{"formula": "rhombohedral SrCN2(01-12)/TiO2(112) (I4_1/amd) heterojunction", "xc": "r²SCAN+rVV10 with HSE06 band edges", "valence offset (film less substrate) [eV]": 1.51, "conduction offset (film less substrate) [eV]": 2.32}
{"formula": "W2O2I3Br5", "sg": "P1, triclinic", "xc": "HISS+SOC", "calculated band gap [eV]": 0.9}